CaRh4Sn4Sr (Cmmm) by PET-MAD-S 1.6 (machine-learned potential) => unit-cell volume 446.1 Å³, number of formula units Z 2
rock-salt indium(III) phosphide by HSEsol => volume of the unit cell 160.3 Å³, number of atoms in the cell 8, volume per atom 20.04 Å³